| compound | symmetry | system | functional | remark | result |
|---|---|---|---|---|---|
| Ba2MnB6O12(10-11) surface | No. 148 | O-terminated, with O beneath, from the bulk band edges | HSE06 hybrid DFT | - | surface ionization energy 6.12 eV |
| ThNF | No. 166 | (0001) in-plane biaxial strain of +2.25%, no out-of-plane cell relaxation | SevenNet-0 (machine-learned potential) | - | lowest optical phonon at the zone centre (negative if imaginary) 77.41 cm⁻¹ |
| alpha-Sr2VO4 | No. 139 | - | r²SCAN+U | - | mean spins with what they induce (V) 1 μB |
| ordered ZnSiSb0.5As1.5(30-1) surface | No. 5 | - | r²SCAN+rVV10 | - | surface energy 0.87 J/m2 |
| Ba2Cu2Cd2S5 | C2/m | Cd vacancy | HSE06 hybrid DFT | further charges may be stable | transition level above valence band (0/-1) 0.40 eV; transition level below conduction band (0/-1) 1.79 eV; transition level above valence band (-1/-2) 0.44 eV; transition level below conduction band (-1/-2) 1.75 eV |
| Sr8BiSb5 | I-4 | - | r²SCAN+rVV10 | - | bulk modulus 36 GPa |
| C4H2Ag2O4 | No. 14 | - | r²SCAN+rVV10 | - | shear modulus 14.3 GPa; Young's modulus 38.1 GPa; Poisson ratio 0.33; density 4.26 g/cm³; hydrostatic bulk modulus 36.9 GPa; universal anisotropy index 0.42 |
| As2O5 | P212121 | As vacancy, site 4a at 0.12 0.65 0.9, in equilibrium with the phases into which the crystal would decompose | r²SCAN with HSE06 band edges | further charges may be stable | formation energy with Fermi level at valence band top (charge +1) 6.60 eV; formation energy with Fermi level at valence band top (charge 0) 8.39 eV; formation energy with Fermi level at valence band top (charge -1) 10.81 eV; formation energy with Fermi level at valence band top (charge -2) 14.01 eV; formation energy with Fermi level at valence band top (charge -3) 16.77 eV; formation energy with Fermi level at valence band top (charge -4) 20.17 eV |
| Y4CBi2 | No. 69 | - | HSE06 hybrid DFT | - | theoretical band gap 0.00 eV |
| GaAsSe | No. 62 | - | rev-vdW-DF2 | - | volume 24.8 Å³/atom |
| CaAcMg2 | Fm-3m | - | r2SCAN meta-GGA | - | reflectance (450 nm) 59 %; reflectance (550 nm) 55 %; reflectance (633 nm) 58 %; reflectance (650 nm) 57 % |
| BaSi4O9 | No. 5 | - | HSE06 hybrid DFT | - | density 4.116 g/cm³; mean distance to the nearest neighbour 1.707 Å; lattice constant a 7.086 Å; lattice constant b 11.30 Å; lattice constant c 4.324 Å; β of the conventional cell 113.5 ° |
| Mg2Ni2PtZn5 | P4/mbm | - | r2SCAN meta-GGA | - | mean Bader basin volume (Mg) 5.9 Å³; mean Bader basin volume (Ni) 16.2 Å³; mean Bader basin volume (Pt) 23.3 Å³; mean Bader basin volume (Zn) 15.0 Å³ |
| ZrTiPt | No. 129 | - | r2SCAN meta-GGA | without LO-TO splitting | top optical phonon 302 cm-1 |
| AuAsO2 | No. 11 | - | r2SCAN meta-GGA | - | static permittivity 12.5 |
| PdPt3Ga | Cmcm | - | r2SCAN meta-GGA | - | energy of formation -0.36 eV/atom |